formula & space group & method & cell volume V (4 atoms) [Å³] \\
\hline
cubic ZrHg₃ & Pm3̄m & DFT-LDA & 80.66 \\